Calculated properties

## monolayer cadmium iodide stacked on monolayer PtTeS
r2SCAN+rVV10 with HSE06 band edges results
electron barrier from the lower sheet into the upper: 1.64 eV